half-Heusler MgCuSb (space group F-43m, #216); PBEsol; unit-cell volume: 233.9 Å³; number of atoms in the cell: 12
magnesium dioxide (MgO<sub>2</sub>) (space group Pa-3, #205); r2SCAN; unit cell volume (12 atoms): 112.4 Å³